tetragonal ZrOSe (P4/nmm, no. 129) by r2SCAN+rVV10 => unit cell volume (6 atoms) 89.28 Å³